Computed values

* Si, bismuth substitutional neighboring a platinum substitutional: hybrid DFT (HSE06) (remark: another spin is within 0.1 eV) total spin moment for q = +1 0 μ_B, total spin moment for q = 0 1 μ_B